First-principles data

Within HSE, PdSbTe3 (No. 12) is found to have a calculated band gap with spin-orbit coupling of 0.00 eV.